Computed values

Q: What does PBEsol+D4 give for Cs3OI (space group Pm-3m, No. 221)?
A: The unit cell volume (Z = 1) is 189.4 Å³.